With PBEsol, we obtain for B1 NaF a unit cell volume of 100.3 Å³, a number of formula units Z of 4 and a volume per atom of 12.53 Å³. With PET-OMat-S (machine-learned potential), we obtain for CuInW2O8 (C2/c) a unit cell volume of 587.2 Å³, a number of atoms in the cell of 48 and a volume per atom of 12.23 Å³. Calculations on orthorhombic GaTb₄SbS₉ (Aea2, No. 41) with rev-vdW-DF2 yield a unit cell volume of 2612 Å³, a number of atoms in the cell of 120 and a volume per atom of 21.77 Å³. With r²SCAN+rVV10, we obtain for tetragonal CsMnF₄ (cesium manganese fluoride) (P4/n, No. 85) a unit cell volume of 391.0 Å³, a number of formula units Z of 4 and a volume per atom of 16.29 Å³. Calculations on tetragonal LiLaPtAs₂ (lithium lanthanum platinum arsenide) (P4/nmm, No. 129) with r2SCAN yield a unit cell volume (Z = 2) of 204.2 Å³. Calculations on tetragonal NaRbS (sodium rubidium sulfide) (P4₂/mmc, No. 131) with PBEsol yield a unit cell volume (Z = 2) of 189.3 Å³ and a volume per atom of 31.56 Å³. With r²SCAN+U, we obtain for triclinic Al₂V₃Mo₇O₁₈ (aluminum vanadium molybdenum oxide) (P1, No. 1) a unit cell volume of 328.5 Å³, a number of atoms in the cell of 30 and a volume per atom of 10.95 Å³. Calculations on trigonal intermetallic Sc₃PtCu₂ (P3̄m1, No. 164) with PBEsol yield a unit cell volume (Z = 2) of 201.5 Å³. Calculations on La10OSe14 (I41/acd) with HSE06+D3 yield a unit cell volume of 5092 Å³, a number of atoms in the cell of 200 and a volume per atom of 25.46 Å³. Calculations on wurtzite AlSb with PBE yield a unit cell volume (4 atoms) of 121.6 Å³ and a volume per atom of 30.40 Å³. Calculations on rhombohedral Cd₅Pb₂Se₇ (cadmium lead selenide) (R3m, No. 160) with PET-MAD-S 1.6 (machine-learned potential) yield a unit cell volume (hexagonal axes, Z = 3) of 1324 Å³ and a volume per atom of 31.53 Å³. With r2SCAN, we obtain for tetragonal Sr₂SnZrO₆ (strontium tin zirconium oxide) (I4/m, No. 87) a unit cell volume (Z = 2) of 272.9 Å³. Calculations on rhombohedral LaBiO₃ (lanthanum bismuth oxide) (R3̄, No. 148) with PET-OMat-S (machine-learned potential) yield a unit cell volume (hexagonal axes) of 531.2 Å³ and a number of atoms in the cell of 30. Calculations on Mn3PdFe3 (R3) with PBEsol (remark: doubtful) yield a unit cell volume (hexagonal axes, Z = 3) of 227.0 Å³. With r2SCAN, we obtain for tetragonal Y₃Si₂ (yttrium silicide) (P4/mbm, No. 127) a unit cell volume (Z = 2) of 238.6 Å³. With SevenNet-0 (machine-learned potential), we obtain for trigonal intermetallic BaLaNi₂Bi₂ (P3̄m1, No. 164) a unit cell volume (6 atoms) of 165.7 Å³ and a volume per atom of 27.62 Å³. With SevenNet-0 (machine-learned potential), we obtain for CoO (P42/mmc) a unit cell volume (Z = 2) of 47.71 Å³. Calculations on hexagonal RbAs₄N₃O₆ (P6/mmm, No. 191) with r²SCAN+D3(BJ) yield a unit cell volume of 226.9 Å³ and a number of atoms in the cell of 14. With PBEsol, we obtain for tetragonal GaAgS₂ a unit cell volume of 335.8 Å³ and a number of formula units Z of 4. With r²SCAN+rVV10, we obtain for orthorhombic Rb₂Mn₃Te₄ (rubidium manganese telluride) (Ibam, No. 72) a unit cell volume of 1180 Å³ and a number of atoms in the cell of 36. Calculations on tetragonal intermetallic Li₃Zn (I4/mmm, No. 139) with PET-OMAD-S (machine-learned potential) yield a unit cell volume of 127.0 Å³ and a number of atoms in the cell of 8. With PBE, we obtain for tetragonal intermetallic NaLaBi (I4/mmm, No. 139) a unit cell volume of 439.6 Å³ and a number of formula units Z of 4. Calculations on cubic intermetallic TiIr₂Al (Fm3̄m, No. 225) with PBEsol yield a unit cell volume (16 atoms) of 225.7 Å³ and a volume per atom of 14.11 Å³. Calculations on LiCo6Ge6 (P6/mmm) with MACE-MPA-0 (machine-learned potential) yield a unit cell volume of 169.2 Å³ and a number of atoms in the cell of 13.